r2SCAN run on Mg3Rh2Cd3 [P-62m] finished: field gradient Vzz (Mg) = 2.09 ×10²¹ V/m², field gradient's asymmetry (Mg) = 0.54, quadrupole coupling size (Mg) = 10.0 MHz, highest NQR line (Mg) = 2.87 MHz, field gradient Vzz (Rh) = -2.64 ×10²¹ V/m², field gradient's asymmetry (Rh) = 0.00
r2SCAN+rVV10 run on C4H6CdO2S4 [C2/c] finished: field gradient Vzz (Cd) = 10.1 ×10²¹ V/m², field gradient's asymmetry (Cd) = 0.68, field gradient Vzz (O) = 15.6 ×10²¹ V/m², field gradient's asymmetry (O) = 0.27, quadrupole coupling size (O) = 9.65 MHz, highest NQR line (O) = 2.85 MHz
r2SCAN run on K3TeF7 [Cm] finished: field gradient Vzz (Te) = -10.6 ×10²¹ V/m², field gradient's asymmetry (Te) = 0.28
r2SCAN run on LaIrGe [Pnma] finished: field gradient Vzz (La) = 7.92 ×10²¹ V/m², field gradient's asymmetry (La) = 0.63, quadrupole coupling size (La) = 39.4 MHz, highest NQR line (La) = 8.09 MHz, field gradient Vzz (Ge) = 4.97 ×10²¹ V/m², field gradient's asymmetry (Ge) = 0.65
r2SCAN+U run on Li2Ni3O6 [P-1] finished: field gradient Vzz (Li) = -0.106 ×10²¹ V/m², field gradient's asymmetry (Li) = 0.58, quadrupole coupling size (Li) = 0.103 MHz, highest NQR line (Li) = 0.054 MHz
r2SCAN run on ScZrFe4 [F-43m] finished: field gradient Vzz (Sc) = 0.00 ×10²¹ V/m², field gradient Vzz (Zr) = 0.00 ×10²¹ V/m², field gradient Vzz (Fe) = -6.19 ×10²¹ V/m², field gradient's asymmetry (Fe) = 0.00
r2SCAN run on Zr2BiSb2 [P4/mbm] finished: field gradient Vzz (Zr) = 4.89 ×10²¹ V/m², field gradient's asymmetry (Zr) = 0.82, quadrupole coupling size (Zr) = 20.8 MHz, highest NQR line (Zr) = 5.67 MHz, field gradient Vzz (Bi) = 77.3 ×10²¹ V/m², field gradient's asymmetry (Bi) = 0.00
r2SCAN run on AgZn4Al5 [C2/m] finished: field gradient Vzz (Ag) = -1.27 ×10²¹ V/m², field gradient's asymmetry (Ag) = 0.64
r2SCAN run on Ca3PtZn [P21/c] finished: field gradient Vzz (Zn) = -5.38 ×10²¹ V/m², field gradient's asymmetry (Zn) = 0.29, quadrupole coupling size (Zn) = 15.9 MHz, highest NQR line (Zn) = 4.68 MHz
r2SCAN run on (NH4)3Ga2(PO4)3 [C2/c] finished: field gradient Vzz (Ga) = -1.93 ×10²¹ V/m², field gradient's asymmetry (Ga) = 0.85, quadrupole coupling size (Ga) = 7.98 MHz, highest NQR line (Ga) = 4.44 MHz
r2SCAN+rVV10 run on Cs2BaHgBr6 [P21/c] finished: field gradient Vzz (Cs) = -2.80 ×10²¹ V/m², field gradient's asymmetry (Cs) = 0.83, quadrupole coupling size (Cs) = 0.232 MHz, highest NQR line (Cs) = 0.046 MHz, field gradient Vzz (Ba) = 1.60 ×10²¹ V/m², field gradient's asymmetry (Ba) = 0.78
r2SCAN run on Na2Al2SnS6 [C2/m] finished: field gradient Vzz (Na) = -0.42 ×10²¹ V/m², field gradient's asymmetry (Na) = 0.35, quadrupole coupling size (Na) = 1.06 MHz, highest NQR line (Na) = 0.539 MHz, field gradient Vzz (Al) = 0.23 ×10²¹ V/m², field gradient's asymmetry (Al) = 0.17
r2SCAN+rVV10 run on sodium hexachlorostannate [P21/c] finished: field gradient Vzz (Na) = 0.41 ×10²¹ V/m², field gradient's asymmetry (Na) = 0.60, quadrupole coupling size (Na) = 1.04 MHz, highest NQR line (Na) = 0.549 MHz, field gradient Vzz (Sn) = 0.99 ×10²¹ V/m², field gradient's asymmetry (Sn) = 0.92
r2SCAN run on AlRuIrO6 [P-31c] finished: field gradient Vzz (Al) = 0.16 ×10²¹ V/m², field gradient's asymmetry (Al) = 0.00, quadrupole coupling size (Al) = 0.568 MHz, highest NQR line (Al) = 0.171 MHz, field gradient Vzz (Ru) = 3.28 ×10²¹ V/m², field gradient's asymmetry (Ru) = 0.00
r2SCAN+rVV10 run on Mg4Te3Se [R3m] finished: field gradient Vzz (Se) = -5.29 ×10²¹ V/m², field gradient's asymmetry (Se) = 0.00
r2SCAN run on Ti8Ir2Ga [C2/m] finished: field gradient Vzz (Ga) = 5.36 ×10²¹ V/m², field gradient's asymmetry (Ga) = 0.06, quadrupole coupling size (Ga) = 22.2 MHz, highest NQR line (Ga) = 11.1 MHz